Calculated properties

[r2SCAN+rVV10] Y6GeTe2Se3 [C2/m]: resistivity times mean free path along worst axis = 26.3 ×10⁻¹⁶ Ω m²